{"compound": "C7H9BO3", "space_group": "P21/c, no. 14", "method": "r2SCAN+rVV10", "distance to the convex hull [meV atom⁻¹]": 189, "cohesive energy [eV/atom]": 4.97, "mass per unit volume [g/cc]": 1.50}
{"compound": "F2MgMn2O8P2", "space_group": "P-1, no. 2", "method": "r2SCAN+U", "distance to the convex hull [meV atom⁻¹]": 55, "mass per unit volume [g/cc]": 3.43}
{"compound": "Mn3NiO8", "space_group": "R-3m, no. 166", "method": "r2SCAN+U+rVV10", "distance to the convex hull [meV atom⁻¹]": 130, "mass per unit volume [g/cc]": 4.73}
{"compound": "Mg14CoVO16", "space_group": "Pmmm", "method": "r2SCAN+U", "distance to the convex hull [meV atom⁻¹]": 36, "mass per unit volume [g/cc]": 3.91}
{"compound": "Br2Cl4Tl2Zr", "space_group": "C2/m, no. 12", "method": "r2SCAN+rVV10", "distance to the convex hull [meV atom⁻¹]": 2, "cohesive energy [eV/atom]": 3.77, "mass per unit volume [g/cc]": 5.13, "formation energy with SOC [eV/atom]": -1.624}
{"compound": "Sr6P2NBr3", "space_group": "C2/m", "method": "r2SCAN+rVV10", "distance to the convex hull [meV atom⁻¹]": 27, "cohesive energy [eV/atom]": 4.05, "mass per unit volume [g/cc]": 4.02}
{"compound": "C16H6AuCuF10N2", "space_group": "P1, no. 1", "method": "r2SCAN+rVV10", "distance to the convex hull [meV atom⁻¹]": 397, "cohesive energy [eV/atom]": 5.02, "mass per unit volume [g/cc]": 2.78, "formation energy with SOC [eV/atom]": -0.472}
{"compound": "K4Mo5O15(SeO3)2·2H2O", "space_group": "C2, no. 5", "method": "r2SCAN", "distance to the convex hull [meV atom⁻¹]": 2, "cohesive energy [eV/atom]": 4.74, "mass per unit volume [g/cc]": 3.51}